DFT results

GGA-PBEsol predicts that the monoclinic InGaO$_3$(001) surface (C2/m, no. 12) (11.8 Å thick film) has a surface energy of 1.43 J/m².
DFT-LDA predicts that a two-dimensional structure of Sn$_3$SSe$_5$ (P31m, no. 157) (2-layer-thick film) has a cleavage energy of 0.29 J/m².
r²SCAN+rVV10 gives the yttrium silver sulfide YAgS$_2$ (I4$_1$md, no. 109) a lowest optical vibration of 6 cm⁻¹, a highest vibration at Γ, with the longitudinal shift of 351 cm⁻¹ and a frequency of Ag in step with its own copies of 50 cm⁻¹.
DFT-LDA predicts that a two-dimensional structure of MoSeTe (P3m1, no. 156) (number of layers: 1) has a cleavage energy of 0.26 J/m².
r2SCAN meta-GGA predicts that Na3(O2)2 (P-4m2) has a largest atomic moment of 0.18 μB, a magnetisation of 0.13 T, a size of the spin polarisation at Fermi level of 100 % and a lead of parallel spins over the best other order of 1 meV per magnetic atom.
GGA-PBE gives WMoSe2S2 (P-6m2) (4 + 4 superlattice) (remark: doubtful: it includes the strain energy of another functional's geometry) a formation energy of -0.71 eV per atom.
revPBE gives ordered Ge$_{0.25}$Si$_{0.75}$ (R3m, no. 160) ((0001) biaxial strain, ε$_∥$ = +1.5%, ε$_⊥$ = 0) a theoretical band gap of 0.58 eV.
r2SCAN meta-GGA gives the potassium aluminum silicide KAlSi (P4/nmm, no. 129) a resistivity at 300 K of 89.1 μΩ cm.
r2SCAN meta-GGA predicts that HfAs (P63/mmc) has a density of 10.42 g/cm³, an energy above competing phases of 36 meV/atom, a cohesive energy of 5.73 eV/atom and a states at Fermi level of 0.46 per eV per atom.
GGA-PBEsol predicts that ordered Rb$_{0.75}$K$_{0.25}$F (Pm$\bar{3}$m, no. 221) has a density of 3.628 g/cm³, a mean distance to the nearest neighbour of 2.770 Å, a lattice constant a of 5.540 Å, a mean distance from K to its 6 nearest neighbours of 2.770 Å and a mean distance from Rb to its 6 nearest neighbours of 2.770 Å.
GGA-PBE predicts that the uranium iridium germanide UIrGe (Pnma, no. 62) has a density of 14.82 g/cm³, an energy above competing phases of -57 meV/atom, a cohesive energy of 6.36 eV/atom and a states at Fermi level of 1.18 per eV per atom.
r²SCAN+rVV10 predicts that NaBO$_2$ (P2$_1$/c, no. 14) has a bulk modulus of 68 GPa.